DFT results

formula, space group, method, ΔEf [eV atom⁻¹], measured
PtPb2, I4/mcm, r²SCAN, -0.17, -
SrCa3Zr4O12, R3, r²SCAN, -3.58, -
MoNiGa, I4mm, r²SCAN, -0.14, -
C10H8Cl2CuI2N2, P-1, r²SCAN+D3(BJ)-ATM, -0.13, -
K2CaTiO4, Pmn21, r²SCAN, -2.71, -
zinc-blende AlAs, F-43m, "PET-MAD (a learned potential that was trained on r²SCAN), at its own relaxed structure and not DFT's", -0.61, formation enthalpy = -28 kcal/mol
Li4Fe3AlO8, R-3m, r²SCAN+U, -2.19, -
CaBe2N2, I4/mcm, r²SCAN, -1.27, -